r²SCAN gives OsYPO (#129) a states at the Fermi level of 0.19 per eV per atom.